At the r2SCAN+rVV10 level, non-crystalline Ta₀.₆₃Ge₀.₂₁Si₀.₀₉W₀.₀₇O₂.₃₈₅ (remark: a learned potential made the glass) shows a gravimetric density of 6.215 g/cc, an E-modulus of 77.959 GPa, an average cation coordination number of 5.120, an average bond distance of 1.884 Å and a formation energy E_f of -2.698 eV atom⁻¹. At the r2SCAN+rVV10 level, perovskite PdLaO₃ shows a volumetric mass density of 7.56 g/cc, an energy above the convex hull of competing phases of 33 meV/atom, an atomisation energy per atom of 5.65 eV atom⁻¹ and a density of states at the Fermi level of 0.33 per eV per atom. According to r2SCAN+rVV10, silicon dioxide (Cmcm) (spin-unpolarized) has a volumetric mass density of 2.42 g/cc and an atomisation energy per atom of 6.52 eV atom⁻¹. In experiments on SiO2 (amorphous, fused quartz), the density is 2200 kg/m³ (298 K). In experiments on SiO2 (phase not stated), the cohesive energy is 433 kcal/mol. At the r2SCAN level, NiMoSi (Pnma) shows a volumetric mass density of 8.06 g/cc, an atomisation energy per atom of 5.47 eV atom⁻¹ and a density of states at the Fermi level of 0.547 per eV per atom. At the r2SCAN level, LaMoO4Cl (P21/c) shows a volumetric mass density of 4.92 g/cc, an energy above the convex hull of competing phases of -33 meV/atom and an atomisation energy per atom of 5.95 eV atom⁻¹. At the r2SCAN+rVV10 level, non-crystalline AlMgOxNy (Al:Mg = 90:10, O:N = 50:50) (remark: a learned potential made the glass) shows a specific mass of 3.02 g/cc. At the a learned potential level, amorphous Ge17S43.2Se39.8 shows a specific mass of 3.099 g/cc, a number density n of 32.374 atoms/nm³ and a ⟨CN⟩ of 2.345. At the r2SCAN+rVV10 level, Pb8Tb18ZnI18 (P-3m1) shows a volumetric mass density of 7.21 g/cc. At the r2SCAN level, Ni2HfSb (P63/mmc) shows a volumetric mass density of 11.17 g/cc, an energy above the convex hull of competing phases of 55 meV/atom, an atomisation energy per atom of 5.10 eV atom⁻¹ and a density of states at the Fermi level of 0.67 per eV per atom. At the r2SCAN+rVV10 level, In2SnO2 (Pbcm) shows a volumetric mass density of 5.87 g/cc, an energy above the convex hull of competing phases of 31 meV/atom and an atomisation energy per atom of 4.13 eV atom⁻¹. At the r2SCAN level, La3Rh2Ge3 (Cmcm) shows a volumetric mass density of 7.58 g/cc, an energy above the convex hull of competing phases of 61 meV/atom, an atomisation energy per atom of 5.21 eV atom⁻¹ and a density of states at the Fermi level of 0.61 per eV per atom. According to r2SCAN+rVV10, non-crystalline La₀.₄₂Ta₀.₃₁Ge₀.₂₇O₁.₉₄₅ (remark: a learned potential made the glass) has a gravimetric density of 6.410 g/cc, an E-modulus of 84.070 GPa, an average cation coordination number of 6.070, an average bond distance of 2.217 Å and a formation energy E_f of -3.031 eV atom⁻¹.